First-principles data

Task: estimate the r²SCAN result for Tc3Fe13 in Amm2.
Answer: total spin moment per formula unit 32.78 μB

Task: estimate the optB88-vdW result for orthorhombic Fe7Pd in Cmmm, orthorhombic (remark: another spin order may be lower).
Answer: total spin moment 17.12 μB per formula unit

Q: What does r²SCAN give for tetragonal YPd5As in P4/mmm, tetragonal?
A: The net magnetisation per formula unit is 0.00 μ_B.

Q: What does r2SCAN+U give for monoclinic Li3MnAsO6 in C2, monoclinic?
A: The net magnetisation is 0.00 μB per formula unit.

Q: What does r2SCAN+U give for trigonal K3PuNb2O9 in P-3m1, trigonal?
A: The magnetic moment per formula unit is 0.00 μB.

Q: What does r²SCAN give for orthorhombic V4Mn3Cu in Pmma, orthorhombic (remark: the magnetic order is undecided)?
A: The total spin moment is 0.00 μB per formula unit.

Task: estimate the r²SCAN result for TiTaCo3Ir in R3m (remark: another spin order may be lower).
Answer: net magnetisation per formula unit 3.82 μ_B

Task: estimate the PBEsol result for rhombohedral Ir3Zn in R-3m, rhombohedral.
Answer: net moment 0.00 μB/formula unit

Q: What does r²SCAN give for tetragonal MgMnGe in P4/nmm, tetragonal (remark: other calculations of this phase find no net moment)?
A: The magnetic moment is 3.47 μB/formula unit.

Task: estimate the r²SCAN result for tetragonal Ta4Co4Si7 in I4/mmm, tetragonal.
Answer: net moment per formula unit 0.00 μB

Q: What does r2SCAN+rVV10 give for La3GaO in Pm-3m?
A: The total spin moment is 0.00 μB per formula unit.

Task: estimate the r2SCAN+rVV10 result for Rb2AgNbSe4 in Fddd.
Answer: magnetic moment 0.00 μB/formula unit

Task: estimate the r²SCAN result for KBa4Zn2Al3Bi in P-6m2.
Answer: total magnetic moment 0.00 μB/formula unit

Task: estimate the r²SCAN result for orthorhombic ScNbO4 in P21212, orthorhombic.
Answer: magnetic moment 0.00 μB/formula unit

Task: estimate the r²SCAN result for tetragonal LaMnRuO6 in P4/nmm, tetragonal.
Answer: net magnetisation 0.00 μB per formula unit

Task: estimate the r2SCAN+U result for Cu3CoO4 in Pmma.
Answer: magnetic moment per formula unit 0.00 μB

Task: estimate the r²SCAN result for cubic TcGe in P213, cubic.
Answer: total spin moment 0.00 μB/formula unit

Task: estimate the HSE06 result for orthorhombic CsTi2O4F in Pna21, orthorhombic.
Answer: total spin moment per formula unit 0.00 μB

Q: What does r²SCAN give for Ho2Hg in Pnma (remark: 4f moments left out)?
A: The total spin moment per formula unit is 0.00 μB.

Q: What does BEEF-vdW give for cubic Fe3Cu in Pm-3m, cubic?
A: The net moment per formula unit is 7.70 μB.

Task: estimate the r2SCAN+rVV10 result for tetragonal CdGeN2 in I-42d, tetragonal.
Answer: total spin moment 0.00 μB/formula unit

Task: estimate the PBEsol result for rhombohedral Cs4MnAs2Cl12 in R-3m, rhombohedral (remark: other calculations of this phase find no net moment).
Answer: net magnetisation per formula unit 5.00 μ_B

Q: What does PBE give for monoclinic CsCrP2Te7 in C2, monoclinic (remark: another spin order may be lower)?
A: The total magnetic moment is 3.00 μB per formula unit.

Q: What does r²SCAN give for CdCoSe2 in R3m (remark: another spin order may be lower)?
A: The net magnetic moment is 2.94 μB/formula unit.

Q: What does r²SCAN give for monoclinic GdGeO in C2/m, monoclinic?
A: The net magnetic moment is 0.00 μB per formula unit.

Task: estimate the r2SCAN+U result for monoclinic SrV4O8 in C2/m, monoclinic.
Answer: total magnetic moment 6.00 μB per formula unit

Task: estimate the r²SCAN result for monoclinic Co2SnPO7 in Cm, monoclinic.
Answer: magnetic moment 0.00 μB per formula unit

Q: What does HSE06 give for monoclinic LuTiSi2O7 in C2/c, monoclinic (remark: another spin order may be lower)?
A: The magnetic moment is 1.00 μB/formula unit.

Task: estimate the r2SCAN+rVV10 result for triclinic InSiI5 in P-1, triclinic.
Answer: total magnetic moment per formula unit 0.00 μB

Q: What does r2SCAN+U give for orthorhombic CsMn2GaO6 in Cmcm, orthorhombic (remark: the magnetic order is undecided)?
A: The total magnetic moment is 6.0 μB/formula unit.

Task: estimate the LDA result for trigonal Ti2Si3C3Sn2 in P3m1, trigonal (remark: another spin order may be lower).
Answer: magnetic moment 0.55 μB per formula unit

Q: What does PBEsol+SOC give for orthorhombic MnSn4 in Fmmm, orthorhombic?
A: The total spin moment is 0.00 μB per formula unit.